- HfNbC2 (R3m): r2SCAN unit cell volume (hexagonal axes) 145.5 Å³, number of atoms in the cell 12, volume per atom 12.13 Å³